r2SCAN+rVV10 predicts that pentafluorophosphorane (I4/m) has a cell volume V (Z = 2) of 134.4 Å³.

DFT (PBEsol) predicts that Hf2PdAu (Fm-3m) has a cell volume V (16 atoms) of 293.9 Å³ and a volume per atom of 18.37 Å³.

SevenNet-0 (machine-learned potential) gives Ba2F3Cl (R3m) a cell volume V (hexagonal axes) of 450.2 Å³, a number of formula units Z of 3 and a volume per atom of 25.01 Å³.

r2SCAN+U predicts that hexavanadium tridecaoxide (C2/m) has a cell volume V of 434.7 Å³ and a number of formula units Z of 2.

SCAN+rVV10 gives PbTiO3 (P21/m) a cell volume V of 135.7 Å³, a number of formula units Z of 2 and a volume per atom of 13.57 Å³.

r2SCAN+rVV10 predicts that Sc4TaN5 (scandium tantalum nitride) (Immm) has a cell volume V (Z = 2) of 219.8 Å³.

MACE-MPA-0 (machine-learned potential) predicts that CoNi3SiGe3 (Pm) has a cell volume V (8 atoms) of 105.2 Å³ and a volume per atom of 13.15 Å³.

r2SCAN+rVV10 predicts that BaThSb (barium thorium antimonide) (I4/mmm) has a cell volume V of 435.5 Å³, a number of atoms in the cell of 12 and a volume per atom of 36.29 Å³.

rev-vdW-DF2 gives plumbous bromide (Cmce) (remark: doubtful: a label or description may not fit the structure that was computed) a cell volume V (Z = 4) of 434.3 Å³.

WC predicts that FeVSb2O8F2 (P-1) has a cell volume V of 179.0 Å³ and a number of formula units Z of 1.

PET-OMat-S (machine-learned potential) gives Ni3In2Sb2 (C2/m) a cell volume V of 255.2 Å³ and a number of atoms in the cell of 14.

MACE-MPA-0 (machine-learned potential) gives GeSi10C (P3m1) a cell volume V (12 atoms) of 228.8 Å³.

r2SCAN+rVV10 predicts that Sn5Se4 (tin selenide) (P2_1/c) has a cell volume V (Z = 2) of 518.9 Å³.

SevenNet-0 (machine-learned potential) predicts that CaMg3Te8 (R-3) has a cell volume V (hexagonal axes, Z = 3) of 1131 Å³.

rSCAN predicts that Ir2NiSi6 (iridium nickel silicide) (P-3m1) has a cell volume V (Z = 1) of 131.1 Å³.

r2SCAN meta-GGA predicts that Cu3Ta7O19 (copper tantalum oxide) (P6_3/m) has a cell volume V of 679.2 Å³ and a number of atoms in the cell of 58.